With PBEsol, we obtain for Al$_2$AsSb [P$\bar{4}$m2] a cell volume of 104.0 Å³, a number of formula units Z of 1 and a volume per atom of 26.00 Å³.
With rev-vdW-DF2, we obtain for GaAlPBi [Pmn2$_1$] a unit-cell volume (Z = 2) of 207.7 Å³ and a volume per atom of 25.97 Å³.
Calculations on Cd3Se2S [Pm] with r2SCAN yield a cell volume of 332.7 Å³ and a number of formula units Z of 2.
With r2SCAN+D3(BJ), we obtain for SnNbSc [P4/nmm] a unit cell volume (Z = 2) of 127.7 Å³.
Calculations on CuP$_4$Se$_3$Cl [P2$_1$/c] with r2SCAN+rVV10 yield a cell volume V of 864.0 Å³, a number of atoms in the cell of 36 and a volume per atom of 24.00 Å³.
With r2SCAN, we obtain for ZrFe4Sb [F-43m] a cell volume V of 354.2 Å³ and a number of formula units Z of 4.
With OFR2, we obtain for Y$_3$C [R$\bar{3}$m] a volume of the unit cell (hexagonal axes) of 300.7 Å³ and a number of formula units Z of 3.
With r2SCAN, we obtain for K2YPuO4 [P2/m] a volume of the unit cell (8 atoms) of 133.5 Å³.
With HSE06, we obtain for Cd$_2$RbCsP$_2$ [C2/m] a cell volume of 380.6 Å³ and a number of formula units Z of 2.
Calculations on Zr$_2$ScAs [Cmcm] with HSE06 yield a unit cell volume (16 atoms) of 334.1 Å³.
Calculations on Pb$_4$Te$_3$S [Pm$\bar{3}$m] with PBE yield a unit cell volume of 270.2 Å³, a number of formula units Z of 1 and a volume per atom of 33.77 Å³.
Calculations on VGaBa$_2$O$_6$ [Pmm2] with PET-OMAD-S (machine-learned potential) yield a unit cell volume (10 atoms) of 125.5 Å³.
With PBE, we obtain for TaLaP$_2$I$_2$ [R$\bar{3}$m] a unit cell volume (hexagonal axes, 18 atoms) of 467.9 Å³.
Calculations on SnSiC$_2$ [P$\bar{4}$m2] with LDA yield a unit cell volume of 50.37 Å³ and a number of formula units Z of 1.
Calculations on SnGaBa$_3$H$_5$ [R3m] with r2SCAN yield a unit cell volume (hexagonal axes) of 674.1 Å³, a number of atoms in the cell of 30 and a volume per atom of 22.47 Å³.
With r2SCAN, we obtain for CrSeI [F$\bar{4}$3m] a unit cell volume (48 atoms) of 1332 Å³ and a volume per atom of 27.75 Å³.
Calculations on YLu3Al4 [Im-3m] with r2SCAN+SOC yield a cell volume (16 atoms) of 348.1 Å³.
With r2SCANh, we obtain for SnIn$_4$Mg$_2$Na$_8$GeTeSe$_4$S$_{11}$ [P1] a unit-cell volume of 690.9 Å³ and a number of formula units Z of 1.
Calculations on Ga$_2$MgN$_2$ [P3m1] with r2SCAN yield a volume of the conventional unit cell of 63.75 Å³, a number of formula units Z of 1 and a volume per atom of 12.75 Å³.
Calculations on Pd$_3$Co$_5$ [P4/mmm] with r2SCAN yield a unit cell volume of 100.6 Å³ and a number of atoms in the cell of 8.
Calculations on TiHfPb$_2$O$_6$ [I4mm] with PBEsol yield a volume of the conventional unit cell of 263.5 Å³ and a number of formula units Z of 2.
Calculations on BeZnSi2As4 [I-4] with PBEsol yield a unit cell volume (16 atoms) of 319.7 Å³ and a volume per atom of 19.98 Å³.
With LDA, we obtain for willemite-II Si3N4 [I-43d] a cell volume (28 atoms) of 264.7 Å³.
With LDA, we obtain for ScHfGa6 [P4/mmm] a conventional cell volume of 127.7 Å³ and a number of atoms in the cell of 8.
With r2SCAN, we obtain for Mn$_2$Nb$_3$Si$_3$ [Cmcm] a cell volume (32 atoms) of 466.9 Å³.
With rMS-RPBEl, we obtain for BiHgAs [P3m1] a unit-cell volume of 84.52 Å³, a number of atoms in the cell of 3 and a volume per atom of 28.17 Å³.
Calculations on Bi$_2$IrRhZr$_2$ [I$\bar{4}$2d] with r2SCAN+rVV10 yield a unit cell volume (24 atoms) of 525.1 Å³.
With PET-OMAD-S+D3(BJ) (machine-learned potential), we obtain for Zr$_2$SrBaO$_6$ [P4/mmm] a conventional cell volume (10 atoms) of 140.8 Å³.
With PBEsol, we obtain for NbTa$_2$TiO$_8$ [Cmmm] a unit cell volume of 273.5 Å³ and a number of formula units Z of 2.
With PET-MAD-S 1.6 (machine-learned potential), we obtain for Al$_3$Ga$_3$Au$_2$Ir$_2$ [Pm] a unit cell volume of 165.2 Å³, a number of atoms in the cell of 10 and a volume per atom of 16.52 Å³.
Calculations on SnMgK$_2$O$_4$ [I$\bar{4}$] with HSE06 yield a volume of the conventional unit cell (Z = 2) of 273.8 Å³.
With PBEsol, we obtain for GaCoMn$_2$ [P4/mmm] a conventional cell volume (4 atoms) of 48.70 Å³ and a volume per atom of 12.17 Å³.